Computed values

Calculations on hexagonal NdN (P63mc) with LDA yield a minimum principal converse piezoelectric coefficient d with the field along the polar axis of -15.5 pC/N, a maximum thickness-shear electromechanical coupling coefficient k² of 31.2 %, a largest transverse piezoelectric stress coefficient e31,f of a film clamped in plane of 2.85 C m⁻² and a maximum energy harvesting figure of merit e31,f²/ε of 31.4 GPa.